Simulation summary

Formula & Symmetry & System & Theory & Plasma energy ħω_p (r2SCAN) [eV] \\
\hline
Lu3SiSe2 & Immm, no. 71 & spin-orbit: if heavy & the bands' velocities (r2SCAN, with PBEsol's spin-orbit correction) & 4.27 \\